Calculated properties

## InGaMgO$_4$ [R3m], uniaxial [0001] strain of +1%
PBEsol results
energy relative to the unstrained cell: 0.567 meV/atom
uniaxial stress, positive in tension: 1.720 GPa

## ordered Sc$_{0.5}$Al$_{0.5}$N [P$\bar{4}$m2], under biaxial strain of +1.5% in the (100) plane
PET-OMat-S (machine-learned potential) results
energy relative to the unstrained cell: 5.614 meV/atom
mean in-plane stress, positive in tension: 4.692 GPa

## GaAl2NP2 [P3m1], -2.25% biaxial strain in the (0001) plane, other dimensions held
PBEsol results
energy relative to the unstrained cell: 13.42 meV/atom
mean in-plane stress, positive in tension: -5.862 GPa

## ordered Ga$_{0.5}$Al$_{0.5}$Sb [P$\bar{4}$m2], under biaxial strain of +2.25% in the (001) plane
PBEsol results
energy relative to the unstrained cell: 7.024 meV/atom
mean in-plane stress, positive in tension: 1.714 GPa

## Ga$_2$AlAs$_3$ [I$\bar{4}$m2], uniaxial [100] strain of +2.25%
PET-MAD-S 1.6 (machine-learned potential) results
energy relative to the unstrained cell: 3.725 meV/atom
uniaxial stress, positive in tension: 2.305 GPa

## β-cristobalite SiO$_2$ [I$\bar{4}$2d], under biaxial strain of +3% in the (001) plane, other dimensions fixed
BKS (force field) results
remark: doubtful
energy relative to the unstrained cell: 32.76 meV/atom
mean in-plane stress, positive in tension: 9.762 GPa

## ordered In$_{0.5}$Al$_{0.5}$P [P3m1], under biaxial strain of -4.5% in the (0001) plane
GFN1-xTB (tight binding) results
energy relative to the unstrained cell: 45.23 meV/atom
mean in-plane stress, positive in tension: -7.157 GPa

## Bi$_2$O$_2$Se [I4/mmm], under biaxial strain of +2.25% in the (001) plane, other dimensions fixed
PBE+D4 results
energy relative to the unstrained cell: 13.07 meV/atom
mean in-plane stress, positive in tension: 4.716 GPa

## MoSSe, atomically thin sheet, +2% in-plane biaxial strain
PET-OMat-S (machine-learned potential) results
energy relative to the unstrained cell: 10.69 meV/atom
mean in-plane stress, positive in tension: 2.715 N/m

## zinc-blende GaAs [F-43m], -2% biaxial strain in the (001) plane
Tersoff (force field) results
energy relative to the unstrained cell: 7.963 meV/atom
mean in-plane stress, positive in tension: -2.906 GPa

## B$_2$NP [P$\bar{4}$m2], uniaxial [001] strain of +0.5%
r2SCAN results
energy relative to the unstrained cell: 0.291 meV/atom
uniaxial stress, positive in tension: 2.398 GPa

## zincblende GaSb, [001] axis strained by -3%, remaining dimensions unchanged
PBE results
energy relative to the unstrained cell: 6.226 meV/atom
uniaxial stress, positive in tension: -2.240 GPa

## wurtzite AlN [P6$_3$mc], under biaxial strain of +2.4% in the (0001) plane
MEAM (force field) results
energy relative to the unstrained cell: 11.76 meV/atom
mean in-plane stress, positive in tension: 6.772 GPa

## ZnO [F-43m], -0.75% biaxial strain in the (001) plane
SCAN results
energy relative to the unstrained cell: 0.794 meV/atom
mean in-plane stress, positive in tension: -1.108 GPa

## ordered AlP$_{0.5}$As$_{0.5}$ [P3m1], under biaxial strain of +3.6% in the (0001) plane, other dimensions fixed
PBE results
energy relative to the unstrained cell: 30.63 meV/atom
mean in-plane stress, positive in tension: 5.694 GPa

## Au2S [Pn-3m], +2% biaxial strain in the (001) plane
PBEsol+D3 results
energy relative to the unstrained cell: 0.289 meV/atom
mean in-plane stress, positive in tension: 0.088 GPa

## K$_2$PtBr$_4$ [P4/mmm], under biaxial strain of +1% in the (001) plane
r2SCAN results
energy relative to the unstrained cell: 0.550 meV/atom
mean in-plane stress, positive in tension: 0.289 GPa

## Heusler MnNi$_2$Al, uniaxial [001] strain of -1.5%
SevenNet-0 (machine-learned potential) results
energy relative to the unstrained cell: 0.199 meV/atom
uniaxial stress, positive in tension: -0.385 GPa

## fcc Ir [Fm-3m], +2.4% uniaxial strain along [001]
MEAM (force field) results
energy relative to the unstrained cell: 11.18 meV/atom
uniaxial stress, positive in tension: 10.60 GPa

## ordered MgSn$_{0.5}$Si$_{0.5}$O$_3$ [R3], under biaxial strain of +1.5% in the (10$\bar{1}$0) plane
MACE-MPA-0+D3(BJ) (machine-learned potential) results
energy relative to the unstrained cell: 4.337 meV/atom
mean in-plane stress, positive in tension: 4.444 GPa

## rock-salt CaSe [Fm-3m], +1% biaxial strain in the (001) plane
PBEsol results
energy relative to the unstrained cell: 1.896 meV/atom
mean in-plane stress, positive in tension: 1.232 GPa

## wurtzite SiC, under biaxial strain of +1.5% in the (10$\bar{1}$0) plane
PBE results
energy relative to the unstrained cell: 7.475 meV/atom
mean in-plane stress, positive in tension: 7.686 GPa

## sphalerite-type CdTe, under biaxial strain of +2% in the (001) plane
Stillinger-Weber (force field) results
energy relative to the unstrained cell: 3.871 meV/atom
mean in-plane stress, positive in tension: 0.884 GPa

## Na$_2$HgO$_2$ [I4/mmm], under biaxial strain of -4.5% in the (001) plane, other dimensions fixed
r2SCAN results
energy relative to the unstrained cell: 25.32 meV/atom
mean in-plane stress, positive in tension: -6.434 GPa